Simulation summary

We ran DFT (r2SCAN) on rhombohedral Th5N6H2 (R-3m, no. 166) and found that its total magnetic moment per formula unit is 0.00 μB.
When tetragonal CeIrIn5 (P4/mmm, no. 123) is calculated with DFT (r2SCAN), the total magnetic moment per formula unit is 0.00 μB.
When Hf2Se (P63/mmc) is calculated with optB86b-vdW, the net moment per formula unit is 0.00 μB.
When RuTeSe (Pca21) is calculated with DFT (r2SCAN), the total magnetization per formula unit is 0.00 Bohr magnetons.
We ran DFT (r2SCAN) on tetragonal SrCaO2 (P4/mmm, no. 123) and found that its total magnetic moment is 0.00 μB per formula unit.
When orthorhombic AgAu2Fe4 (Cmmm, no. 65) is calculated with MS-B86bl (remark: another spin order may be lower), the total magnetic moment is 11.00 μB per formula unit.
We ran hybrid DFT (HSE06) on rhombohedral KCrSeTe (R3m, no. 160) (remark: another spin order may be lower) and found that its total magnetic moment is 3.0 μB/formula unit.
We ran vdW-DF-cx on FeO (Fm-3m) (remark: in its own antiferromagnetic order) and found that its net magnetic moment is 0.00 μB per formula unit.
When NH4SF3 (P-1) is calculated with PBE+D3, the total magnetic moment is 0.00 μB per formula unit.
We ran DFT (r2SCAN) on Mg2Co5AlB2 (P4/mbm) and found that its magnetic moment is 0.00 μB per formula unit.
When rhombohedral Zn3(IO6)(IO3) (R3, no. 146) is calculated with DFT (r2SCAN), the magnetic moment per formula unit is 0.00 μB.
When rhombohedral K3BiF6 (R3, no. 146) is calculated with hybrid DFT (HSE06), the net moment per formula unit is 0.00 μB.
We ran DFT (r2SCAN) on orthorhombic Zn2BeSe3 (Cmc21, no. 36) and found that its total magnetic moment is 0.00 μB/formula unit.
We ran LDA (VWN) on monoclinic V3S4 (C2/m, no. 12) (remark: other calculations of this phase find no net moment) and found that its total spin moment is 1.81 μB per formula unit.
When tetragonal K2HgTe2 (I-42d, no. 122) is calculated with r2SCAN+rVV10, the magnetic moment per formula unit is 0.00 μB.
When tetragonal Ca2MnO4 (I4/mmm, no. 139) is calculated with r2SCAN+U+rVV10, the total magnetic moment per formula unit is 0.00 μB.